Simulation summary

r2SCAN+U gives MgV2O6 (space group C2/c) a net moment of 0.00 μB/formula unit.

r2SCANh gives Ca2Mg2TiSiO8 (space group Pmn21) a total spin moment of 0.00 μB per formula unit.

PBEsol gives L12 PtNi3 (space group Pm-3m) a total magnetization of 2.35 μB per formula unit.

r2SCAN+rVV10 predicts that Li2Rh3 (space group Pnma) (remark: the magnetic order is undecided) has a total magnetic moment of 1.8 μB per formula unit.

PBEsol+SOC predicts that KFeMo2O8 (space group P-3m1) (remark: other calculations of this phase find no net moment) has a magnetic moment per formula unit of 5.00 μB.

mBEEF gives Pt4NiCu3 (space group P4/mmm) (remark: another spin order may be lower) a total spin moment of 1.88 μB per formula unit.

r2SCAN predicts that HgGaBSe4 (space group I-4) has a magnetic moment per formula unit of 0.00 μB.

r2SCAN+rVV10 gives CaI3(SCN) (space group P21/m) a total magnetic moment per formula unit of 0.00 μB.

HSE06 predicts that MnWCo3 (space group Cc) (remark: another spin order may be lower) has a total magnetic moment of 7.15 μB/formula unit.

r2SCAN gives ZrNi2ZnSb2 (space group R3m) a magnetic moment of 0.00 μB/formula unit.

r2SCAN gives TiW2O6 (space group Pbcn) a total magnetic moment of 0.00 μB per formula unit.

PBEsol predicts that ErNiAs (space group F-43m) (remark: another spin order may be lower) has a net moment per formula unit of 2.91 μB.

r2SCAN predicts that Ca3ZnN4 (space group P4/nmm) has a total magnetic moment of 0.00 μB per formula unit.

r2SCAN gives EuZnSbH (space group P4/nmm) a net magnetic moment of 6.93 μB per formula unit.

MS-PBEl gives Co8Fe4Si3Ge (space group P4/mmm) (remark: another spin order may be lower) a net magnetic moment of 22.72 μB per formula unit.

PBE predicts that KBF4 (space group R3m) has a net moment per formula unit of 0.00 μB.

PBE gives Cs2AgAuBr6 (space group I4/mmm) a magnetic moment of 0.00 μB/formula unit.

PBE0 gives PbSb2O6-type CaSb2O6 (space group P-31m) a magnetic moment of 0.00 μB/formula unit.

r2SCAN gives IrCu (space group R-3m) (remark: the magnetic order is undecided) a magnetic moment of 0.3 μB per formula unit.

r2SCAN predicts that MnFePd6 (space group Fm-3m) (remark: another spin order may be lower) has a total magnetic moment of 9.38 μB/formula unit.

LDA predicts that Cr2SnC (space group R3m) (remark: another spin order may be lower) has a total magnetic moment of 1.75 μB per formula unit.

r2SCAN gives full-Heusler YPd2Bi a net moment per formula unit of 0.00 μB.

SOGGA predicts that Co10NiPtAl4 (space group Imm2) (remark: another spin order may be lower) has a total spin moment of 12.89 μB per formula unit.

r2SCAN predicts that Ni3Sb4O6F6 (space group I-43m) (remark: other calculations of this phase find no net moment) has a magnetic moment of 1.99 μB per formula unit.